DFT results

crystal & symmetry & case & theory & remark & result \\
\hline
Cu$_2$NbTi & P$\bar{6}$m2, no. 187 & - & GGA-PBEsol & doubtful & mean Fermi velocity 2.720 10⁵ m/s \\
marcasite FeTe$_2$ & - & neutral Fe vacancy (V$_{Fe}$), 24 atoms/cell & HSE03 & - & largest spin moment on one atom 1.764 μB \\
AlWTiC & P6$_3$mc, no. 186 & - & DFT-LDA & - & formation energy -0.53 eV per atom \\
GaAuCs & I$\bar{4}$2m, no. 121 & - & r2SCAN meta-GGA & - & net magnetic moment 0.00 μB per atom \\
LaCo4B & P6/mmm & no spin & r2SCAN meta-GGA & - & density 8.55 g/cm³; cohesive energy 4.79 eV/atom; states at Fermi level 1.23 per eV per atom \\
InCoSc$_2$ & P4/mmm, no. 123 & - & r2SCAN meta-GGA & - & density 5.73 g/cm³; energy above competing phases -9 meV/atom; cohesive energy 4.26 eV/atom; states at Fermi level 0.44 per eV per atom \\
C15 Rh$_2$La & Fd$\bar{3}$m, no. 227 & - & r2SCAN meta-GGA & - & density 10.22 g/cm³; energy above competing phases -92 meV/atom; cohesive energy 5.67 eV/atom; states at Fermi level 0.41 per eV per atom \\
AuCsF$_4$ & I$\bar{4}$m2, no. 119 & - & r2SCAN meta-GGA & - & static dielectric constant 3.3 \\